Simulation summary

r²SCAN gives Cu2O3Ta (space group P2/c, no. 13) (remark: the magnetic order is undecided) a net magnetic moment of 0.23 μB/formula unit.